Computed values

YRu [P63/mmc]
functional: DFT (r2SCAN)
unscreened plasma frequency: 5.30 eV
rms Fermi velocity ⟨v_F²⟩^(1/2): 7.96 ×10⁵ m/s
ρλ: 15.1 ×10⁻¹⁶ Ω m²
min. plasma freq.: 2.66 eV
maximum plasma frequency: 8.38 eV
ρλ along the most favorable axis: 6.62 ×10⁻¹⁶ Ω m²

Al11RhCa [C2/m]
functional: DFT (r2SCAN)
unscreened plasma frequency: 5.66 eV
rms Fermi velocity ⟨v_F²⟩^(1/2): 7.75 ×10⁵ m/s
ρλ: 12.8 ×10⁻¹⁶ Ω m²
min. plasma freq.: 4.44 eV
maximum plasma frequency: 6.73 eV
ρλ along the most favorable axis: 9.26 ×10⁻¹⁶ Ω m²

YMnGe [Pnma]
functional: DFT (r2SCAN)
unscreened plasma frequency: 1.18 eV
rms Fermi velocity ⟨v_F²⟩^(1/2): 1.41 ×10⁵ m/s
ρλ: 53.5 ×10⁻¹⁶ Ω m²
min. plasma freq.: 0.92 eV
maximum plasma frequency: 1.45 eV
ρλ along the most favorable axis: 37.1 ×10⁻¹⁶ Ω m²

HfNiPdZn [F-43m]
functional: DFT (r2SCAN)
unscreened plasma frequency: 5.50 eV
rms Fermi velocity ⟨v_F²⟩^(1/2): 5.68 ×10⁵ m/s
ρλ: 9.46 ×10⁻¹⁶ Ω m²

Pd5SrSb3 [Cmcm]
functional: DFT (r2SCAN)
unscreened plasma frequency: 2.94 eV
rms Fermi velocity ⟨v_F²⟩^(1/2): 4.22 ×10⁵ m/s
ρλ: 26.2 ×10⁻¹⁶ Ω m²
min. plasma freq.: 2.46 eV
maximum plasma frequency: 3.43 eV
ρλ along the most favorable axis: 21.1 ×10⁻¹⁶ Ω m²

AgEu2Te4 [P-4m2]
functional: r2SCAN+rVV10
unscreened plasma frequency: 4.04 eV
rms Fermi velocity ⟨v_F²⟩^(1/2): 4.79 ×10⁵ m/s
ρλ: 24.5 ×10⁻¹⁶ Ω m²
min. plasma freq.: 0.71 eV
maximum plasma frequency: 4.93 eV
ρλ along the most favorable axis: 17.3 ×10⁻¹⁶ Ω m²

Pt5Ba7 [C2/m]
functional: DFT (r2SCAN)
unscreened plasma frequency: 2.37 eV
rms Fermi velocity ⟨v_F²⟩^(1/2): 4.00 ×10⁵ m/s
ρλ: 36.6 ×10⁻¹⁶ Ω m²
min. plasma freq.: 2.01 eV
maximum plasma frequency: 2.67 eV
ρλ along the most favorable axis: 30.9 ×10⁻¹⁶ Ω m²

Pd2Mg3As2 [Pbcm]
functional: DFT (r2SCAN)
unscreened plasma frequency: 1.97 eV
rms Fermi velocity ⟨v_F²⟩^(1/2): 3.89 ×10⁵ m/s
ρλ: 53.6 ×10⁻¹⁶ Ω m²
min. plasma freq.: 1.56 eV
maximum plasma frequency: 2.27 eV
ρλ along the most favorable axis: 42.8 ×10⁻¹⁶ Ω m²

Ir5V [Cmmm]
functional: DFT (r2SCAN)
unscreened plasma frequency: 5.82 eV
rms Fermi velocity ⟨v_F²⟩^(1/2): 5.70 ×10⁵ m/s
ρλ: 9.12 ×10⁻¹⁶ Ω m²
min. plasma freq.: 4.44 eV
maximum plasma frequency: 6.68 eV
ρλ along the most favorable axis: 7.21 ×10⁻¹⁶ Ω m²

EuRuGa [P4/nmm]
functional: DFT (r2SCAN)
unscreened plasma frequency: 3.05 eV
rms Fermi velocity ⟨v_F²⟩^(1/2): 2.63 ×10⁵ m/s
ρλ: 16.5 ×10⁻¹⁶ Ω m²
min. plasma freq.: 2.52 eV
maximum plasma frequency: 3.28 eV
ρλ along the most favorable axis: 15.0 ×10⁻¹⁶ Ω m²

Mg6SrBa [Amm2]
functional: DFT (r2SCAN)
unscreened plasma frequency: 3.32 eV
rms Fermi velocity ⟨v_F²⟩^(1/2): 4.24 ×10⁵ m/s
ρλ: 20.7 ×10⁻¹⁶ Ω m²
min. plasma freq.: 3.23 eV
maximum plasma frequency: 3.47 eV
ρλ along the most favorable axis: 18.9 ×10⁻¹⁶ Ω m²

Al2Au3CuZr2 [P3m1]
functional: DFT (r2SCAN)
unscreened plasma frequency: 3.23 eV
rms Fermi velocity ⟨v_F²⟩^(1/2): 3.71 ×10⁵ m/s
ρλ: 19.4 ×10⁻¹⁶ Ω m²
min. plasma freq.: 2.44 eV
maximum plasma frequency: 3.56 eV
ρλ along the most favorable axis: 18.2 ×10⁻¹⁶ Ω m²

Zn3PdLa2 [Fmmm]
functional: DFT (r2SCAN)
unscreened plasma frequency: 3.66 eV
rms Fermi velocity ⟨v_F²⟩^(1/2): 3.74 ×10⁵ m/s
ρλ: 15.7 ×10⁻¹⁶ Ω m²
min. plasma freq.: 3.17 eV
maximum plasma frequency: 3.89 eV
ρλ along the most favorable axis: 13.7 ×10⁻¹⁶ Ω m²

Am3O3S [R-3]
functional: DFT (r2SCAN)
unscreened plasma frequency: 0.55 eV
rms Fermi velocity ⟨v_F²⟩^(1/2): 0.53 ×10⁵ m/s
ρλ: 92.8 ×10⁻¹⁶ Ω m²
min. plasma freq.: 0.45 eV
maximum plasma frequency: 0.60 eV
ρλ along the most favorable axis: 80.8 ×10⁻¹⁶ Ω m²

Mg9Sc2Sr [R-3m]
functional: DFT (r2SCAN)
unscreened plasma frequency: 3.52 eV
rms Fermi velocity ⟨v_F²⟩^(1/2): 4.01 ×10⁵ m/s
ρλ: 17.5 ×10⁻¹⁶ Ω m²
transport spin polarisation: -23 %

Ni2MgNd2 [P4/mbm]
functional: DFT (r2SCAN)
unscreened plasma frequency: 3.23 eV
rms Fermi velocity ⟨v_F²⟩^(1/2): 3.59 ×10⁵ m/s
ρλ: 18.3 ×10⁻¹⁶ Ω m²
min. plasma freq.: 3.04 eV
maximum plasma frequency: 3.56 eV
ρλ along the most favorable axis: 14.3 ×10⁻¹⁶ Ω m²